First-principles data

With Boltzmann equation in r2SCAN, we obtain for Y6MnSi2S14 (P3) (remark: without scattering by spins) a ratio of the largest to the smallest principal lattice thermal conductivity at 300 K calculated with r2SCAN of 1.14, a minimum over directions of the r2SCAN lattice thermal conductivity (LTC) at 300 K of 1.87 W m-1 K-1 and an average lattice thermal conductivity at 300 K from the Boltzmann transport equation with r2SCAN of 1.96 W m-1 K-1. With r2SCAN+U shifted to the HSE06 gap, we obtain for Tl2CuUBr8 (P2/m) a n (E ∥ b, λ = 589 nm) of 1.26, a refractive index for 589 nm light polarised at an angle of 34° to the a-axis of 1.97 and a principal refractive index at 589 nm (axis inclined 41° to c) of 2.12. Calculations on Ag8Ge (I4/mmm) with PBEsol yield a formation energy of 0.03 eV atom⁻¹. Calculations on the point defect H_i in Sc2Se3 (C2/m) (in the growth regime where the defect forms most readily) with r2SCAN with HSE06 band edges yield a formation energy ΔEf with the Fermi level at the center of the bandgap of 1.39 eV. With r2SCAN, we obtain for ZnPd2AuO6 (Cmmm) an abs(m_spin) on Pd (SOC) of 0.22 Bohr magnetons. Calculations on AgSiBO4 (I-4) (T/K = 300) with r2SCAN yield a frequency at 50% cumulative lattice thermal conductivity of 84 cm⁻¹ and a frequency at 90% cumulative lattice thermal conductivity of 349 cm⁻¹. Calculations on K3Sr16Sm5SbAsS22 (Cm) with r2SCAN+rVV10 (remark: 4f moments left out) yield a magnetic moment per atom of 0.00 μB per atom. Calculations on Rh6PdPt (P4/mmm) with r2SCAN yield a Rh 4d partial density of states at the Fermi level per eV per Rh atom of 1.69, a Pd 4d partial density of states at the Fermi level per eV per Pd atom of 1.11 and a Pt 5d partial density of states at the Fermi level per eV per Pt atom of 1.22. With r2SCAN, we obtain for Sr2Pd6AuSb (C2/m) a total DOS at the Fermi energy calculated with SOC of 0.37 per eV per atom. With r2SCAN, we obtain for Y2Ni2O7 (Fd-3m) a theoretical minimum direct energy gap of 1.06 eV. With r2SCAN + spin-orbit coupling, we obtain for electrons in Cd(C4H3N2Cl)2(SCN)2 (P-1) an absolute Seebeck coefficient S(T = 900 K) at doping level N = 1e+18 cm⁻³ of -749 μV/K, an absolute Seebeck coefficient S(T = 900 K) at doping level N = 1e+19 cm⁻³ of -551 μV/K, an absolute Seebeck coefficient S(T = 900 K) at doping level N = 1e+20 cm⁻³ of -353 μV/K and an absolute Seebeck coefficient S(T = 900 K) at doping level N = 1e+21 cm⁻³ of -157 μV/K. Calculations on Sr3Sc2ZrO9 (P-3m1) with r2SCAN yield a volume of 14.1 Å³/atom.